Computed values

| Crystal | Symmetry | Theory | Result |
|---|---|---|---|
| C₁₆H₁₁BrO₂ | P1̄, no. 2 | r2SCAN+rVV10 | cell volume V (Z = 2) 604.2 Å³ |
| MoS₃SeW | Pm, no. 6 | PBE+D3(BJ) | cell volume V 107.5 Å³; number of atoms in the cell 6 |